At the r2SCAN, harmonic, at constant volume level, Ti3NbN4 (I4/mmm) shows a harmonic phonon specific heat C_ph at 298 K using the r2SCAN functional of 151.2 J/(mol K).